crystal	theory	hole barrier from AlAsO<sub>4</sub> into SnS<sub>2</sub> [eV]	electron barrier from SnS<sub>2</sub> into AlAsO<sub>4</sub> [eV]
AlAsO<sub>4</sub>(0001)/SnS<sub>2</sub>(0001) heterostructure	r2SCAN+rVV10 with HSE06 band edges	-1.22	2.72